vdW-DF-C09 predicts that CuCo7 [C2/m] (remark: another spin order may be lower) has a total magnetic moment of 11.17 μB per formula unit.
r2SCAN predicts that BeLiRbF4 [P63] has a total magnetic moment of 0.00 μB per formula unit.
r2SCAN gives Zr9In2N8 [P-3m1] a total magnetic moment of 0.00 μB per formula unit.
r2SCAN predicts that FeNi [Pm-3m] has a total magnetic moment of 3.82 μB per formula unit.
rev-vdW-DF2 gives BiTlO2 [Cm] a total magnetic moment of 0.00 μB per formula unit.
PBEsol predicts that GdPd [Cmcm] has a total magnetic moment of 7.18 μB per formula unit.
r2SCAN gives TaScC2 [R-3m] a total magnetic moment of 0.00 μB per formula unit.
M08-HX predicts that Zn5NiO6 [C2/m] (remark: another spin order may be lower) has a total magnetic moment of 2.00 μB per formula unit.
rev-vdW-DF2 predicts that nickel hexafluorosilicate [P4/mmm] (remark: another spin order may be lower) has a total magnetic moment of 1.21 μB per formula unit.
r²SCAN+rVV10 predicts that In3Se4 [P-3m1] has a total magnetic moment of 0.00 μB per formula unit.
PBEsol gives Ti30LuC31 [R-3] a total magnetic moment of 0.00 μB per formula unit.
HSE06 predicts that Pd2Ni3Co [P2/m] (remark: another spin order may be lower) has a total magnetic moment of 5.88 μB per formula unit.
HSE06 gives GaCuSiTe4 [I222] a total magnetic moment of 0.00 μB per formula unit.
r²SCAN+rVV10 predicts that TaHg4Bi2O4F4 [P-1] has a total magnetic moment of 0.00 μB per formula unit.
optB88-vdW gives SnMnSr [P4/nmm] (remark: not the ground state) a total magnetic moment of 3.79 μB per formula unit.
PBE predicts that Hf3Mn2O8 [R-3m] has a total magnetic moment of 0.00 μB per formula unit.